{"compound": "Na₂TiO₃ (001) surface", "space_group": "C2/c", "system": "5.0 Å film", "method": "r2SCAN", "surface ionization energy [eV]": 4.9}
{"compound": "In₆Ga₂TeSe₇", "space_group": "Cm", "system": "two-dimensional structure, 1 layer", "method": "PBEsol+D3(BJ)", "remark": "doubtful", "surface ionization energy [eV]": 5.6}
{"compound": "potassium plumbite (K₂PbO₂)", "space_group": "P1̄", "system": "(010) facet, Pb termination above K, from the bulk band edges", "method": "HSE06", "surface ionization energy [eV]": 4.0}
{"compound": "Na₃Ca₃InP₄ (112̄0) surface", "space_group": "P6₃mc", "system": "Na (out of NaCa) termination above P, Ca (out of NaCa) and NaCaInP₂, from the bulk band edges", "method": "HSE06", "surface ionization energy [eV]": 2.8}
{"compound": "InVF₄ (111) surface", "space_group": "C2/c", "system": "F termination above F, F, F and In₂V₂, from the bulk band edges", "method": "r2SCAN+U", "surface ionization energy [eV]": 5.6}
{"compound": "Ag₂SnTe₂Se (110) surface", "space_group": "Cmc2₁", "system": "SnTeSe termination above Ag, from the bulk band edges", "method": "HSE06", "surface ionization energy [eV]": 5.5}
{"compound": "Zn2SiO5", "space_group": "Imm2", "system": "(010) surface, ending in 2 O over 2 Zn, from the bulk band edges", "method": "r2SCAN", "surface ionization energy [eV]": 7.2}
{"compound": "yttrium dititanate (Y₂Ti₂O₇)", "space_group": "C2/m", "system": "(110) facet, O termination above O and Y, from the bulk band edges", "method": "HSE06", "surface ionization energy [eV]": 7.9}
{"compound": "Ag₂HgSiS₄ (101) surface", "space_group": "I4̄2m", "system": "half a plane of Hg termination above S, from the bulk band edges", "method": "HSE06", "surface ionization energy [eV]": 6.0}
{"compound": "In2SnTe", "space_group": "I-42d", "system": "(101) surface, ending in half a plane of In over Sn, from the bulk band edges", "method": "HSE06", "surface ionization energy [eV]": 4.5}
{"compound": "Ca₂WO₅ (001) surface", "space_group": "C2", "system": "5.4 Å film", "method": "HSE06", "surface ionization energy [eV]": 6.1}
{"compound": "Cs2InCrI6", "space_group": "Fm-3m", "system": "(110) surface, 8.3 Å film", "method": "HISS", "remark": "not the ground state", "surface ionization energy [eV]": 6.5}
{"compound": "Pb2SeTe", "space_group": "I41/amd", "system": "(100) surface, 9.4 Å film", "method": "LDA", "surface ionization energy [eV]": 4.6}
{"compound": "BaSrGe (001) surface", "space_group": "Pnma", "method": "r2SCAN", "surface ionization energy [eV]": 2.0}
{"compound": "CaReO₄ (310) surface", "space_group": "I4₁/amd", "method": "r2SCAN", "surface ionization energy [eV]": 4.6}
{"compound": "Ba2Cu2O5", "space_group": "Pna21", "system": "(011) surface, ending in Ba over O, from the bulk band edges", "method": "r2SCAN", "surface ionization energy [eV]": 3.8}